Computed values

GGA-PBEsol run on AuS in P21/c finished: G_Hill = 19.04 GPa, isotropic Young's modulus in the Voigt–Reuss–Hill (VRH) scheme = 50.78 GPa, Poisson's ratio from the Hill-averaged bulk and shear moduli = 0.334, polycrystalline longitudinal elastic wave velocity vl = 2.820 km/s, isotropic aggregate VS = 1.410 km/s, θD^el = 173.9 K